Formula, Space group, Case, Method, Remark, VBM depth below vacuum [eV]
Ba3GeO, I4/mcm, "(100) slab, Ba-terminated, with BaGeO beneath, from the bulk band edges", HSE06, "The ionisation energy lies outside the usual range, so it may be wrong", 1.56